DFT results

With r2SCAN, we obtain for AuPd₂Mo [#160] a reflectivity (450 nm) of 56 %, a reflectivity (550 nm) of 57 %, a reflectivity (633 nm) of 58 % and a reflectivity (650 nm) of 60 %.